First-principles data

AgCu2In (F-43m); PET-MAD-S 1.6 (machine-learned potential); unit cell volume: 246.6 Å³; number of atoms in the cell: 16; volume per atom: 15.41 Å³
SnGeTe2 (R3m); r²SCAN+rVV10; cell volume (hexagonal axes): 354.5 Å³; number of formula units Z: 3
Ga2CuLiSeS3 (Cm); DFT-PBEsol; cell volume V: 311.9 Å³; number of atoms in the cell: 16; volume per atom: 19.49 Å³
ZrTi3O8 (P1); MACE-MPA-0+D3(BJ) (machine-learned potential) (remark: doubtful: the cells may differ in a second way, such as a distortion that only some of them made, so their differences needn't come from the stated change); unit cell volume: 148.9 Å³; number of formula units Z: 1
Ga3Sc5 (P63/mcm); r²SCANh; volume of the unit cell: 337.0 Å³; number of atoms in the cell: 16
Ga3AlIn6P2As8 (C2); hybrid DFT (HSE06); unit cell volume: 1024 Å³; number of formula units Z: 2
ZrRh2Pd (P4/mmm); hybrid DFT (HSE06); unit cell volume: 60.92 Å³; number of formula units Z: 1
β-HGaO2; DFT-PBEsol; volume of the conventional unit cell (Z = 2): 62.72 Å³; volume per atom: 7.840 Å³
Al3InAsSb3 (R3m); hybrid DFT (HSE06); unit cell volume (hexagonal axes): 698.1 Å³; number of atoms in the cell: 24; volume per atom: 29.09 Å³
Ga2RhTc (Fm-3m); DFT (r2SCAN); conventional cell volume (16 atoms): 220.2 Å³
Rb2SCl6 (Fm-3m); PBEsol+D3(BJ); cell volume: 885.0 Å³; number of atoms in the cell: 36
RuNi2Cu (P-6m2); DFT-PBEsol; conventional cell volume (4 atoms): 46.11 Å³
Sn4MgTe5 (I4/m); hybrid DFT (HSE06); unit cell volume (Z = 2): 620.7 Å³
molybdenum phosphide (MoP) (P-6m2); DFT (r2SCAN); volume of the unit cell: 28.84 Å³; number of atoms in the cell: 2; volume per atom: 14.42 Å³
WTeS6 (P4/mmm); DFT-PBEsol; volume of the unit cell (8 atoms): 229.2 Å³
Cu3SnF8 (C222); DFT (r2SCAN); unit-cell volume: 343.7 Å³; number of formula units Z: 2; volume per atom: 14.32 Å³
Sn5Ge4C3 (Cm); PET-OMat-S (machine-learned potential); unit-cell volume (Z = 2): 513.2 Å³; volume per atom: 21.38 Å³
Ru7V6 (R-3m); DFT-PBEsol; unit cell volume (hexagonal axes): 512.8 Å³; number of formula units Z: 3
AlGa5N6 (Pmm2); DFT (r2SCAN); unit-cell volume: 134.5 Å³; number of atoms in the cell: 12; volume per atom: 11.21 Å³
CaCu2SiSe4 (I-42m); SevenNet-0 (machine-learned potential) (remark: doubtful: it relaxed to a cell whose proportions differ from the given one's by over 8%); volume of the unit cell (Z = 2): 365.6 Å³; volume per atom: 22.85 Å³
cadmium cyanamide (CdCN2) (R-3m); PET-OMat-S (machine-learned potential); unit cell volume (hexagonal axes): 164.7 Å³; number of atoms in the cell: 12; volume per atom: 13.72 Å³
PbSrHf2O6 (Amm2); DFT (LDA); conventional cell volume: 272.0 Å³; number of atoms in the cell: 20; volume per atom: 13.60 Å³
ZnLa3O6 (Cmc21); DFT (r2SCAN); volume of the unit cell: 637.6 Å³; number of formula units Z: 4; volume per atom: 15.94 Å³
Cu2TlSe2 (I4/mmm); DFT-PBEsol; unit-cell volume: 201.8 Å³; number of atoms in the cell: 10